DFT results

At the DFT (r2SCAN) level, Na2BeB2O5 [C2/c] (at 300 K) shows a frequency at which the normalised accumulated lattice thermal conductivity reaches 50% of 81 1/cm and a frequency at which the normalised accumulated lattice thermal conductivity reaches 90% of 384 1/cm.
According to DFT (r2SCAN), Sr3Au8Ge3 [Pnnm] has a N(E_F) including spin-orbit coupling of 0.30 per eV per atom.
At the DFT (PBEsol) level, SrPdSb [P-6m2] (under uniaxial strain of +3% in the [1-100] direction, other dimensions fixed) shows a lowest q = 0 optical phonon frequency ν_opt (minus sign if imaginary) of 90.28 1/cm.
At the DFT (r2SCAN) level, NiRhB [F-43m] shows an unscreened intraband plasma energy of 7.17 eV, a lowest plasmon energy of 8.92 eV, a plasmonic quality factor −ε_1/ε_2 at 633 nm of 0.62, a fraction of incident sunlight absorbed by an opaque specimen of 35 %, a fraction of daylight transmitted by a 10-nm-thick film of 29 % and an average interband ε₂ between 800 and 2500 nm of 22.